According to r²SCAN, orthorhombic Hf2AuC in Cmcm has a shear modulus of 65.4 GPa, a Young's modulus of 175 GPa, a Poisson ratio of 0.34, a density of 14.7 g/cm³, a hydrostatic bulk modulus of 181 GPa and a universal anisotropy index of 3.9. According to r²SCAN, tetragonal Nb8Au in I4/mmm has a shear modulus of 49.0 GPa, a Young's modulus of 135 GPa, a Poisson ratio of 0.38, a density of 9.67 g/cm³, a hydrostatic bulk modulus of 183 GPa and a universal anisotropy index of 0.09.